Calculated properties

PET-OMAD-S (machine-learned potential) predicts that SrNbNO2 [P4mm] has a unit cell volume of 67.89 Å³ and a number of formula units Z of 1.

RPBE predicts that layered perovskite distrontium ruthenate [I4/mmm] has a unit cell volume (Z = 2) of 200.5 Å³.

rev-vdW-DF2 predicts that Ge2Ga2Te5 [P-3m1] has a unit cell volume of 244.0 Å³ and a number of formula units Z of 1.

r2SCAN gives barium silicofluoride [R-3] a unit cell volume (hexagonal axes, 24 atoms) of 311.3 Å³.

HSE06+D3 predicts that AgHg4Te4I [Cm] has a unit cell volume (Z = 2) of 663.4 Å³.

HSE06 gives Ba2FeO3 [Immm] (remark: doubtful) a unit cell volume (12 atoms) of 209.7 Å³.

HSE06 gives BiTiNbO6 [Pna21] a unit cell volume of 442.4 Å³ and a number of formula units Z of 4.

r2SCAN predicts that RuAl2 [I4/mmm] has a unit cell volume (Z = 2) of 82.31 Å³.

r2SCAN gives Hf7ZrO16 [I-4m2] a unit cell volume of 533.8 Å³, a number of atoms in the cell of 48 and a volume per atom of 11.12 Å³.

r2SCAN gives Rb2LuYO4 [P-3m1] a unit cell volume of 133.0 Å³ and a number of atoms in the cell of 8.

r2SCAN predicts that HfTe [P-6m2] has a unit cell volume (2 atoms) of 46.88 Å³ and a volume per atom of 23.44 Å³.

LDA predicts that boron phosphide [P-6m2] has a unit cell volume of 61.98 Å³ and a number of formula units Z of 2.

PBE predicts that YInGa2N4 [Cm] has a unit cell volume of 196.5 Å³ and a number of atoms in the cell of 16.

HSE12s predicts that As4Te3 [R-3m] has a unit cell volume (hexagonal axes) of 546.5 Å³, a number of formula units Z of 3 and a volume per atom of 26.02 Å³.

MACE-MPA-0 (machine-learned potential) gives Pt6SiGe3 [C2/m] a unit cell volume of 321.5 Å³ and a number of formula units Z of 2.

r2SCAN+U predicts that CrWF6 [Fm-3m] has a unit cell volume of 499.2 Å³ and a number of formula units Z of 4.

r2SCAN gives Lu2MgGe2 [P4/mbm] a unit cell volume of 208.6 Å³, a number of atoms in the cell of 10 and a volume per atom of 20.86 Å³.

PBE+U predicts that CsMnAlF6 [Imma] has a unit cell volume (Z = 4) of 573.1 Å³ and a volume per atom of 15.92 Å³.

PET-OMat-S+D3(BJ) (machine-learned potential) predicts that Mg2HgZnTe4 [C2] has a unit cell volume of 515.4 Å³, a number of formula units Z of 2 and a volume per atom of 32.21 Å³.

r2SCAN+rVV10 predicts that CsLiThS3 [Cmcm] has a unit cell volume of 675.4 Å³ and a number of atoms in the cell of 24.

PBE gives AlIn3PAs3 [Pm] a unit cell volume of 216.9 Å³ and a number of formula units Z of 1.

r2SCAN gives NbIr5Sn2 [I4/mmm] a unit cell volume (16 atoms) of 294.2 Å³.

r2SCAN predicts that Sc4InGa3 [Pmm2] has a unit cell volume (8 atoms) of 167.9 Å³ and a volume per atom of 20.99 Å³.

r2SCAN predicts that NaFePd6 [Fm-3m] has a unit cell volume of 476.2 Å³, a number of formula units Z of 4 and a volume per atom of 14.88 Å³.

PET-OMAD-S (machine-learned potential) gives hcp thallium metal a unit cell volume (2 atoms) of 57.02 Å³ and a volume per atom of 28.51 Å³.

r2SCAN+rVV10 predicts that Sn3Se5 [P21/m] has a unit cell volume of 2136 Å³ and a number of atoms in the cell of 80.

r2SCAN+rVV10 predicts that La4RhIrSe2 [P2/m] has a unit cell volume of 219.2 Å³, a number of formula units Z of 1 and a volume per atom of 27.40 Å³.

LAK gives beryllium [P6_3/mmc] a unit cell volume (2 atoms) of 15.84 Å³.

PBEsol predicts that Cd2AgGaTe4 [I-42m] has a unit cell volume of 511.5 Å³ and a number of formula units Z of 2.

PET-OMAD-S (machine-learned potential) predicts that β-strontium cyanamide has a unit cell volume (hexagonal axes) of 202.1 Å³ and a number of formula units Z of 3.

r2SCAN gives α-tantalum hemicarbide a unit cell volume (Z = 1) of 41.37 Å³.

MACE-MPA-0+D3(BJ) (machine-learned potential) gives MgCdZn3S5 [R3m] a unit cell volume (hexagonal axes, 30 atoms) of 634.6 Å³.